Calculations on Rb₂NaZnF₆ [Fm3̄m] with HSE06 yield a lowest optical phonon frequency at Γ (imaginary shown as negative) of -444.8 cm^-1.

Calculations on Zr₃TiO [Pm3̄m] with HISS yield a lowest optical phonon frequency at Γ (imaginary shown as negative) of 142.4 cm^-1.

Calculations on NbTiMo4 [Cmm2] with SevenNet-l3i5 (machine-learned potential) yield a lowest optical phonon frequency at Γ (imaginary shown as negative) of 41.26 cm^-1.

Calculations on BaCaAu₂P₂ [P3̄m1] with PBEsol yield a lowest optical phonon frequency at Γ (imaginary shown as negative) of 59.11 cm^-1.

Calculations on HfZnCuAl [F-43m] with HISS yield a lowest optical phonon frequency at Γ (imaginary shown as negative) of 140.5 cm^-1.

Calculations on Heusler Co₂FeSn with PBEsol yield a lowest optical phonon frequency at Γ (imaginary shown as negative) of 178.8 cm^-1.

Calculations on KFeO₆Cl [P312] with HSE06 yield a lowest optical phonon frequency at Γ (imaginary shown as negative) of 101.2 cm^-1.

With rVV10, we obtain for hydrogen [I4/mmm] (at p = 3 GPa) a lowest optical phonon frequency at Γ (imaginary shown as negative) of 246.3 cm^-1.

Calculations on SrScRu₂Ge₂ [P4mm] with PET-OMAD-S (machine-learned potential) yield a lowest optical phonon frequency at Γ (imaginary shown as negative) of 104.9 cm^-1.

With HSE06, we obtain for CaNiO₃ [Pm3̄m] (remark: doubtful) a lowest optical phonon frequency at Γ (imaginary shown as negative) of 106.0 cm^-1.

Calculations on TaRhIr₂ [P4/mmm] with PBEsol yield a lowest optical phonon frequency at Γ (imaginary shown as negative) of 128.2 cm^-1, a basal-plane ρe-ph at 300 K of 7.840 μΩ cm, a phonon contribution to the c-axis resistivity at 300 K of 8.490 μΩ cm, an electron-phonon coupling constant λ of 0.211 and a mean free path le of conduction electrons at 300 K of 16.98 nm.

With r²SCAN, we obtain for chalcopyrite zinc tin diarsenide [I4̄2d] a lowest optical phonon frequency at Γ (imaginary shown as negative) of 65.96 cm^-1.